{"formula": "TaSe2 (1T, P-3m1, 3 atoms per cell)", "source": "measured", "cell volume [Å³]": 66}